Computed values

According to vdW-DF3-opt2, wurtzite ZnTe has a conventional cell volume (Z = 2) of 114.4 Å³ and a volume per atom of 28.60 Å³. At the HSEsol level, Mo2TiSiC4 (P3m1, trigonal) shows a conventional cell volume of 95.13 Å³, a number of formula units Z of 1 and a volume per atom of 11.89 Å³. According to PBEsol, ordered Sn0.5Ge0.5Se0.5Te0.5 (R3m, rhombohedral) has a conventional cell volume (hexagonal axes) of 316.4 Å³ and a number of atoms in the cell of 12. According to SOGGA11, ordered WNbGe0.5Si3.5 (P4mm, tetragonal) has a conventional cell volume (12 atoms) of 176.2 Å³.